First-principles data

orthorhombic Al2Ga3InAs6 in Pmm2 by PBEsol => min. optical phonon freq. at Γ (imag. as negative) 47.93 cm-1, Tr(κ_L)/3 at 300 K 17.65 W/(m K), average κ_L at 300 K (isotopically pure) 17.78 W/(m K)
LaPd2O4 in I41/a by HSE06 => theoretical E_g (one spin channel) 3.00 eV
rhombohedral BiNa2RbF6 in R3 by r2SCAN => n(Rb 4p) per atom summed over filled states 6.0, barycentre of the filled part of the Rb 4p band referenced to the valence band edge E_v -7.79 eV, n(Bi 6s) per atom summed over filled states 1.8, barycentre of the filled part of the Bi 6s band referenced to the valence band edge E_v -7.09 eV, n(Bi 6p) per atom summed over filled states 1.0, barycentre of the filled part of the Bi 6p band referenced to the valence band edge E_v -3.41 eV
orthorhombic Al4Ba7Ge9 in Fmm2 by r2SCAN => K_0 41 GPa
hexagonal AgLa3SiSe7 in P6_3 by r2SCAN => Fröhlich polaron constant α of conduction electrons 1.69, e⁻ polaron binding energy 40 meV, electron-polaron mass m_pol 1.3 m₀, hole Fröhlich coupling constant 1.74, binding energy of the hole polaron 41 meV, hole-polaron mass m_pol 1.3 m₀
monoclinic C10H6I2 in Cc by r2SCAN+rVV10 => mean C Bader volume 11.1 Å³, mean H Bader volume 6.7 Å³, mean I Bader volume 44.7 Å³
cubic TlPd3H in Pm-3m, p-type carriers by HSE06 + spin-orbit coupling => Seebeck coefficient at 900 K and a carrier concentration of 1e+18 cm⁻³ 22 μV/K, Seebeck coefficient at 900 K and a carrier concentration of 1e+19 cm⁻³ 22 μV/K, Seebeck coefficient at 900 K and a carrier concentration of 1e+20 cm⁻³ 22 μV/K, Seebeck coefficient at 900 K and a carrier concentration of 1e+21 cm⁻³ 23 μV/K
monoclinic ZrO2, molybdenum diffusing interstitially, doubly positive, unpaired electrons: 2 by HSE06 (remark: In HSE06 the form with 0 unpaired electrons is 0.13 eV lower, and its own barrier is 3.35 eV; this method missed its lab check) => barrier height for migration in the [1 0 1] direction 2.50 eV
orthorhombic ordered Hf0.5Zr0.5B2 in Immm, lattice fixed to that of HfTaB4 by PBEsol => λ_e-ph 0.110, electron mean free path at 300 K 59.50 nm
rhombohedral InMgTe2 in R-3m by r2SCAN+rVV10 => DOS(E_F) 0.25 per eV per atom
tetragonal BeCd4Te5 in I-4 by r2SCAN => ΔE_f -0.5 eV/atom
amorphous WO3, Re on W's site by HSE06 (remark: this method failed its lab check; a learned potential made the glass) => σ of ε(+1/0) − E_VBM over sites 0.50 eV, σ of ε(0/-1) − E_VBM over sites 0.35 eV
tetragonal Be2CaN2 in I4/mcm, evaluated at temperature T = 300 K by r2SCAN => median mean free path of heat carriers 12 nm, median v_g of heat-carrying phonons 5.0 km/s, median lifetime of heat-carrying phonons 3.0 ps
triclinic C24H20CdN10O6 in P-1 by r2SCAN+rVV10 => energy offset between the first and second valence bands 0.47 eV
tetragonal TiCrO4 in I4_1/a by r2SCAN+U => highest magnetic moment on any atom 1.82 μ_B, μ_0M 0.39 T, abs(P(E_F)) 100 %, ferromagnetic stabilization energy relative to the lowest competing magnetic order 7 meV per magnetic atom
monoclinic IrY3Ge3 in C2/m by r2SCAN => DOS(E_F) 0.52 per eV per atom
(11-1)-oriented monoclinic InBi2Y5S12 surface in C2/c by r2SCAN => surface formation energy 0.4 J/m^2
tetragonal Al2Sr3O6 in I4/mmm, evaluated at temperature T = 600 K by r2SCAN => cubic anharmonic force as a percentage of the harmonic force at classical thermal displacements 19, percent of heat-carrying phonon scattering due to four-phonon processes 8, percent of lattice heat conduction due to interband phonon tunneling 15
orthorhombic MnHoSi in Pnma by r2SCAN => second-order elastic constant C11 180 GPa, second-order elastic constant C12 51.0 GPa, second-order elastic constant C13 46.0 GPa, second-order elastic constant C22 173 GPa, second-order elastic constant C23 64.8 GPa, second-order elastic constant C33 120 GPa
RhO(OH) in Pmn21 by r2SCAN => ΔE_f -1.0 eV/atom
Ge, Cr_i, under the most favorable growth conditions for the defect by r2SCAN with HSE06 band edges (remark: further charges may be stable) => E_form at the VBM (q = +2) 2.04 eV, E_form at the VBM (q = +1) 1.80 eV
orthorhombic Cu3SmBa2O7 in Pmmm by r2SCAN => principal EFG component V_zz at the Ba site -10.3 ×10²¹ V/m², asymmetry parameter of the electric field gradient at Ba 0.89, Ba quadrupolar coupling constant C_Q (absolute value) 58.7 MHz, highest-frequency Ba NQR line 33.0 MHz
YFeNiSi2 in I-4m2 by r2SCAN => n(Si 3p) per atom summed over filled states 3.1, E_F-referenced center of mass of the occupied Si 3p partial DOS -3.51 eV
Sr7Nb6O21 in R-3, neutral O vacancy, site 18f at 0.0 0.44 0.14, O-rich by r2SCAN => defect formation enthalpy ΔH_f 5.9 eV
monoclinic HSbS2 in C2/m, biaxially strained by +2.4% in the (010) plane by BEEF-vdW => elastic strain energy 1.562 meV atom⁻¹, average of the two in-plane principal stresses (tension taken as positive) 0.491 GPa
rhombohedral RhCu3O6 in R3 by r2SCAN => magnetic moment 0.2 μ_B/atom
rhombohedral Al4Co2Rh in R-3m, neutral Al_i, 28-atom host supercell, chemical potentials taken from the elemental phases by optB88-vdW (remark: doubtful: it includes the strain energy of another functional's geometry) => defect formation enthalpy ΔH_f -0.2 eV
monoclinic GaZn2Au7 in C2/c by r2SCAN => shortest Au–Ga distance 2.61 angstrom, shortest Au–Zn distance 2.64 angstrom
monoclinic NiMgBaF7 in P2_1/c by r2SCAN+U => n(Ba 5p) per atom summed over filled states 6.0, barycentre of the filled part of the Ba 5p band referenced to the valence band edge E_v -8.95 eV, n(Ni 3d) per atom summed over filled states 7.9, barycentre of the filled part of the Ni 3d band referenced to the valence band edge E_v -3.11 eV, n(F 2p) per atom summed over filled states 5.7, barycentre of the filled part of the F 2p band referenced to the valence band edge E_v -2.30 eV
rhombohedral ScBe3O3F3 in R3 by r2SCAN => density ρ 3.16 g/cm³, atomisation energy per atom 6.01 eV/atom
CuScS2 in P3m1 by r2SCAN => highest linear electro-optical (Pockels) coefficient 5.11 pm/V, max. electro-optic FOM (n³r) 146 pm/V, maximum n³r/ε with ε along the applied field 12.2 pm/V
Ca2Fe3Sb(PO4)6 in R3 by r2SCAN+U => shortest P–O distance 1.51 angstrom, shortest Fe–O distance 1.93 angstrom, shortest Sb–O distance 1.94 angstrom, shortest Ca–O distance 2.32 angstrom